1. Na₃HoCl₆ (P2₁/c): r2SCAN+rVV10 (remark: 4f levels left out) gap slope with pressure -27.3 meV/GPa, theoretical gap slope with log volume 0.68 eV, theoretical least direct gap slope with log volume 0.75 eV, hydrostatic bulk modulus 24.8 GPa
2. SiAs3 (R-3m), (0001) surface: DFT (r2SCAN) surface ionization energy 5.35 eV